Task: estimate the DFT (r2SCAN) result for NaAgCO3 in C2/c.
Answer: EFG V$_{zz}$ (Na) 1.18 ×10²¹ V/m², EFG asymmetry (Na) 0.77, absolute value of eQV_zz/h at the sodium nucleus 2.98 MHz, max. NQR freq. (Na) 1.63 MHz, EFG V$_{zz}$ (C) 2.81 ×10²¹ V/m² and EFG asymmetry (C) 0.28

Q: What does DFT (r2SCAN) give for PdHf3O8 in P2?
A: The K$_{0}$ is 193 GPa.

Task: estimate the DFT (r2SCAN) result for HfNi$_{15}$Si$_{4}$ in P4/mmm, no. 123.
Answer: width of the hyperbolic frequency range 0.00 eV and mean ε2 over 800–2500 nm (interband only, no Drude term) 51

Task: estimate the DFT (r2SCAN) result for Zr3O in R-3c.
Answer: per-axis rms displacement of Zr atoms from equilibrium at 298 K 0.067 Å and per-axis rms displacement of O atoms from equilibrium at 298 K 0.071 Å